Compound; Space group; Method; Remark; Total magnetic moment [μB per formula unit]
Sr2IrB; No. 164; r²SCAN; -; 0.00
CuGe8Se8; R3m; r2SCAN+rVV10; -; 0.00
Mg2NiNb2O8; No. 15; r2SCAN+U; the magnetic order is undecided; 2.00
Na3InCl4; No. 160; r²SCAN; -; 0.00
RhCo3; No. 187; r²SCAN; -; 6.08
Ge4TeSe3; P63mc; r2SCAN+rVV10; -; 0.00
CoRuAu2; No. 119; HSE; another spin order may be lower; 4.55
Co3Pd5; No. 129; r²SCAN; -; 7.69
YbTe; No. 225; r2SCAN+rVV10; -; 0.00
Ni12ZnSb3; No. 123; r²SCAN; -; 0.92
MoCrAs4; No. 8; r²SCAN; -; 0.00
SrMnSO2; No. 123; LDA; not the ground state; 2.98
RbCdCl3; No. 62; r2SCAN+rVV10; -; 0.00
Mg2Mn2Ti; No. 139; r²SCAN; "doubtful; another spin order may be lower"; 5.55
LaCo2As2; No. 139; r²SCAN; -; 1.90
Y3RuO6; No. 148; r²SCAN; -; 1.0